With r2SCAN, we obtain for AgGa2Sn in C2/c a reflectivity at 450 nm of 81 %, a reflectivity at 550 nm of 80 %, a reflectivity at 633 nm of 81 % and a reflectivity at 650 nm of 81 %. With r2SCAN, we obtain for Nb2Ru3Pt3 in Pmmm a reflectivity at 450 nm of 65 %, a reflectivity at 550 nm of 64 %, a reflectivity at 633 nm of 65 % and a reflectivity at 650 nm of 65 %. Calculations on ZrTi2Ni in Cmcm with r2SCAN yield a reflectivity at 450 nm of 53 %, a reflectivity at 550 nm of 55 %, a reflectivity at 633 nm of 60 % and a reflectivity at 650 nm of 60 %. Calculations on Ca2NiCu in Amm2 with r2SCAN yield a reflectivity at 450 nm of 51 %, a reflectivity at 550 nm of 56 %, a reflectivity at 633 nm of 55 % and a reflectivity at 650 nm of 54 %. With r2SCAN, we obtain for CaMg8Cu4 in I4/mmm a reflectivity at 450 nm of 68 %, a reflectivity at 550 nm of 75 %, a reflectivity at 633 nm of 79 % and a reflectivity at 650 nm of 80 %. With r2SCAN, we obtain for Au3In2Sn2 in C2/m a reflectivity at 450 nm of 74 %, a reflectivity at 550 nm of 76 %, a reflectivity at 633 nm of 77 % and a reflectivity at 650 nm of 77 %. With r2SCAN, we obtain for CaY2Ga2 in P4/mbm a reflectivity at 450 nm of 36 %, a reflectivity at 550 nm of 57 %, a reflectivity at 633 nm of 63 % and a reflectivity at 650 nm of 62 %. With r2SCAN, we obtain for ScZr7 in Fm-3m a reflectivity at 450 nm of 50 %, a reflectivity at 550 nm of 56 %, a reflectivity at 633 nm of 59 % and a reflectivity at 650 nm of 60 %. With r2SCAN, we obtain for Zr2AgZn in P4mm a reflectivity at 450 nm of 63 %, a reflectivity at 550 nm of 59 %, a reflectivity at 633 nm of 60 % and a reflectivity at 650 nm of 59 %. Calculations on Mg4ZrZn5 in P4/mmm with r2SCAN yield a reflectivity at 450 nm of 70 %, a reflectivity at 550 nm of 72 %, a reflectivity at 633 nm of 74 % and a reflectivity at 650 nm of 75 %. With r2SCAN, we obtain for Sr2RhTiO6 in Fm-3m a reflectivity at 450 nm of 25 %, a reflectivity at 550 nm of 21 %, a reflectivity at 633 nm of 19 % and a reflectivity at 650 nm of 18 %. With r2SCAN, we obtain for Ti4VN4 in I4/m a reflectivity at 450 nm of 58 %, a reflectivity at 550 nm of 60 %, a reflectivity at 633 nm of 63 % and a reflectivity at 650 nm of 63 %. Calculations on TaPd5 in Cmmm with r2SCAN yield a reflectivity at 450 nm of 63 %, a reflectivity at 550 nm of 59 %, a reflectivity at 633 nm of 62 % and a reflectivity at 650 nm of 62 %. With r2SCAN, we obtain for MnNi2Rh in I-4m2 a reflectivity at 450 nm of 66 %, a reflectivity at 550 nm of 65 %, a reflectivity at 633 nm of 66 % and a reflectivity at 650 nm of 66 %. With r2SCAN, we obtain for Ca2Cu3Ga4Si in P-4m2 a reflectivity at 450 nm of 53 %, a reflectivity at 550 nm of 50 %, a reflectivity at 633 nm of 53 % and a reflectivity at 650 nm of 53 %. With r2SCAN, we obtain for MoRh2Pt6 in P42/mnm a reflectivity at 450 nm of 73 %, a reflectivity at 550 nm of 76 %, a reflectivity at 633 nm of 77 % and a reflectivity at 650 nm of 77 %. With r2SCAN, we obtain for La2Zn5Ge3 in Ibam a reflectivity at 450 nm of 56 %, a reflectivity at 550 nm of 55 %, a reflectivity at 633 nm of 57 % and a reflectivity at 650 nm of 57 %. Calculations on Pd3Se in Cmcm with r2SCAN yield a reflectivity at 450 nm of 45 %, a reflectivity at 550 nm of 44 %, a reflectivity at 633 nm of 56 % and a reflectivity at 650 nm of 57 %. With r2SCAN, we obtain for Zr2Pd2Zn3 in C2/m a reflectivity at 450 nm of 49 %, a reflectivity at 550 nm of 52 %, a reflectivity at 633 nm of 55 % and a reflectivity at 650 nm of 57 %. With r2SCAN, we obtain for Pd5AuSb in P4/mmm a reflectivity at 450 nm of 55 %, a reflectivity at 550 nm of 54 %, a reflectivity at 633 nm of 61 % and a reflectivity at 650 nm of 62 %. With r2SCAN, we obtain for SrNiPdGa2 in I-4m2 a reflectivity at 450 nm of 50 %, a reflectivity at 550 nm of 59 %, a reflectivity at 633 nm of 62 % and a reflectivity at 650 nm of 61 %. Calculations on LaPd6P4 in P-6m2 with r2SCAN yield a reflectivity at 450 nm of 38 %, a reflectivity at 550 nm of 44 %, a reflectivity at 633 nm of 47 % and a reflectivity at 650 nm of 49 %. With r2SCAN, we obtain for Y3Cu4Ge2Si2 in Immm a reflectivity at 450 nm of 49 %, a reflectivity at 550 nm of 46 %, a reflectivity at 633 nm of 49 % and a reflectivity at 650 nm of 50 %. Calculations on Fe3AuN in Pm-3m with r2SCAN yield a reflectivity at 450 nm of 46 %, a reflectivity at 550 nm of 48 %, a reflectivity at 633 nm of 50 % and a reflectivity at 650 nm of 51 %.